Within r²SCAN, Sc3Rh4Ge (space group P4/mmm) is found to have a cell volume V (8 atoms) of 125.4 Å³.
Within r²SCAN, GaZn₈Ca₃ (space group R3m, #160) is found to have a unit cell volume (hexagonal axes) of 670.3 Å³ and a number of formula units Z of 3.
Cu₃AsS₃ (space group R3c, #161) was studied in PET-MAD-S 1.6 (machine-learned potential), where its unit-cell volume (hexagonal axes, 42 atoms) equals 756.0 Å³.
Within PBE+U, GdAu3Pb6 (space group Cmcm) is found to have a unit-cell volume of 1147 Å³, a number of atoms in the cell of 40 and a volume per atom of 28.67 Å³.